Calculated properties

tetragonal Al2 P1 Sb1 (P-4m2) by PBE -> energy of mixing from AlP and AlSb in the F-43m structure 74.44 meV/atom